Simulation summary

| Formula | Symmetry | Method | Cell volume [Å³] | Number of atoms in the cell |
|---|---|---|---|---|
| SrCa2Sn9 intermetallic | P4/mmm | r²SCAN | 326.8 | 12 |